Simulation summary

Sn on InGaAs2(110); r²SCAN; γ_int: 0.418 J m⁻²
WRh3/4H-SiC(000-1) interface; r²SCAN; γ_int: 0.24 J m⁻²
Mo3Si on Si(111), with segregated Pt; r²SCAN; γ_int: 0.52 J m⁻²
ReSi/Si(100) interface, with interfacial B; r²SCAN; γ_int: 1.54 J m⁻²
Ru/ZnS(001) interface; r²SCAN; γ_int: 1.91 J m⁻²
Ti/AlGaN2(10-10) interface; r²SCAN; γ_int: -1.55 J m⁻²
Ta2AlC/4H-SiC(000-1) interface; r²SCAN; γ_int: 0.61 J m⁻²
Er3Si5/Si(100) interface, with interfacial Bi; r²SCAN; γ_int: 1.02 J m⁻²
Rh2P on diamond(001); r²SCAN; γ_int: 4.62 J m⁻²
Ti2N/AlGaN2(000-1) interface; r²SCAN; γ_int: -0.01 J m⁻²
NiGa/α-Ga2O3(0001) interface; r²SCAN; γ_int: 0.93 J m⁻²
Ta on F-terminated diamond(001); r²SCAN; γ_int: -1.50 J m⁻²